According to HSE06, a Se atom occupying an O site (Se_O) in amorphous O₆₆.₆₇Si₃₃.₃₃ (⟨…⟩ over sites) (remark: this method missed its lab check; a learned potential made the glass; HSE06 spreads holes too much in silica; only 2 of 6 sites gave a value) has an Et − EV, vertical transition +1 → +2 of -0.60 eV and a vertical trap depth below the conduction band edge for q = +1 → +2 of 8.12 eV.

According to r2SCAN, monoclinic C₃Cr₂Er₂ (space group C2/m, monoclinic) has an average Bader volume of Er of 14.8 Å³, an average Bader volume of Cr of 10.7 Å³ and an average Bader volume of C of 13.6 Å³.

At the r2SCAN level, hexagonal C₂InZnZr₄ (space group P6̄m2, hexagonal) shows a Zr–C nearest-neighbor distance of 2.29 Å, a Zr–Zn nearest-neighbor distance of 3.01 Å and a Zr–In nearest-neighbor distance of 3.18 Å.

According to r2SCAN, rhombohedral HgMgTe₂ (space group R3m, rhombohedral) has a computed VBM–CBM gap of 0.61 eV.

At the r2SCAN level, monoclinic BiO₅Y₂ (space group P2₁/c, monoclinic) shows an O 2p orbital occupancy per atom of 4.9 and a barycentre of the filled part of the O 2p band referenced to the Fermi energy of -2.54 eV.

At the r2SCAN+rVV10 level, tetragonal La₂Sb₂Sr (space group P4/mbm, tetragonal) shows a slope of ln(magnetic moment) vs. ln(volume) of 1.02 and a bulk modulus under hydrostatic loading of 50.9 GPa.

At the r2SCAN level, tetragonal As₂CuPdSr (space group P4/nmm, tetragonal) shows a strontium 4d density of states at the Fermi energy per eV per strontium atom of 0.28, a palladium 4d density of states at the Fermi energy per eV per palladium atom of 0.52, a copper 3d density of states at the Fermi energy per eV per copper atom of 0.14, an arsenic 4s density of states at the Fermi energy per eV per arsenic atom of 0.045 and an arsenic 4p density of states at the Fermi energy per eV per arsenic atom of 0.49.

At the r2SCAN+rVV10 with HSE06 band edges level, P4/mbm KAlF4(001) on P2/c ScNbO4(110), fit 2 shows an Ev(KAlF₄) - Ev(ScNbO₄) of -2.23 eV and an Ec(KAlF₄) - Ec(ScNbO₄) of 2.33 eV.

At the r2SCANh level, ZnCr2Se4 (space group Fd-3m) shows a volume per atom of 20.9 Å3/atom.

At the LDA level, a P atom occupying a Se lattice site (P_Se) (site 5 of 5) in trigonal Al₃Ga₅Se₅Te₃ (space group P3m1, trigonal) (1 in every 15 substituted) (remark: doubtful: it includes the strain energy of another functional's geometry) shows a ΔE_sub of 1.29 eV.

At the HSEsol level, orthorhombic CdCsGdSe₃ (space group Cmcm, orthorhombic) shows a computed VBM–CBM gap of 3.04 eV. Measurements on it find a band gap of 2.54 eV (single crystal, (001) face).

At the r2SCAN level, hexagonal AlC₂ZnZr₄ (space group P6̄m2, hexagonal) shows an average Bader volume of Zr of 14.5 Å³, an average Bader volume of Zn of 24.8 Å³, an average Bader volume of Al of 26.0 Å³ and an average Bader volume of C of 14.5 Å³.